Computed values

r2SCAN gives YAgOSe in P4/nmm (remark: without LO-TO splitting) a top optical phonon of 504 cm-1.
PBEsol gives Pb3HgRu4O14 in R-3m a density of 8.95 g/cm³ and a states at Fermi level of 0.61 per eV per atom.
r2SCAN predicts that CsRb3Au4 in R-3m has a net moment of 0.0 μB/atom.
r2SCAN gives the XPS Al 2p signal of paraelectric barium aluminate (reference: aluminium, in space group 225) a binding energy from the valence band top of 71.08 eV, a binding energy shift of -1.62 eV, an initial state part of the shift of -4.29 eV and a screening part of the shift of 2.67 eV.
r2SCAN predicts that BaNd2Ti3O10 in Cmcm has an electrons per atom (filled shells, O 2p) of 4.9 and a band centre from the valence band top (filled shells, O 2p) of -2.13 eV.
r2SCAN+rVV10 gives C12H18F4O6 in P2_12_12 an energy above hull of 231 meV/atom, a cohesive energy of 4.51 eV/atom and a density of 1.57 g/cm³.
SevenNet-0 (machine-learned potential) predicts that MgTi2CSn in P4/mmm has a volume of 16 Å³/atom.
r2SCAN+rVV10 predicts that LiZnSnSbO6 (11-20) in R3 (remark: a learned potential puts a cut that couldn't be used 0.78 J/m² lower) has a surface semilocal electron affinity of 5.23 eV and a surface semilocal ionisation energy of 7.99 eV.
PET-MAD-S 1.6 (machine-learned potential) gives HfNbSi4C6 in Cm an energy of formation of -0.1 eV/atom.
r2SCAN+rVV10 predicts that Ta2WSeS5 in Cm has an absorption of a small sphere in water (400 to 700 nm) of 2.8 μm²/μm³ and an absorption of a small sphere in water (700 to 1350 nm) of 8.6 μm²/μm³.
r2SCAN gives Cs3NaNp2O9 in P-3m1 a mean Bader charge (Cs) of 0.86 e, a mean Bader charge (Na) of 0.91 e, a mean Bader charge (Np) of 2.87 e and a mean Bader charge (O) of -1.03 e.
r2SCAN predicts that Sc2Pt5Ga in Pbam has a mean Bader basin volume (Sc) of 9.2 Å³, a mean Bader basin volume (Pt) of 19.3 Å³ and a mean Bader basin volume (Ga) of 11.9 Å³.
r2SCAN gives the Ti–Al complex (Ti_Hf–Al_Hf) in ordered Hf0.5Zr0.5O2 in Pc (ordered alloy) (remark: Al_Hf–Ti_Hf(+1) can rearrange into a lower defect; Al_Hf–Ti_Hf can rearrange into a lower defect; the host may rearrange around Al_Hf–Ti_Hf(+1)) a binding energy (positive if they attract) (Al_Hf(0) + Ti_Hf(+1) → Al_Hf–Ti_Hf(+1)) of 0.24 eV.
r2SCAN predicts that Pu2Rh2In in P4/mbm has a resistivity times mean free path along worst axis of 22.8 ×10⁻¹⁶ Ω m² and a spin polarisation of current of -41 %.
r2SCAN+rVV10 gives BaAg2SiTe4 in I222 an energy of formation of -0.6 eV/atom.
PBEsol gives TaNbIr4Al6 in I4/mmm a lowest optical phonon at the zone centre (negative if imaginary) of 91.76 cm⁻¹.